Simulation summary

r2SCAN gives Cd$_3$HgS$_2$Te$_2$ [#156] a cell volume V (8 atoms) of 241.6 Å³.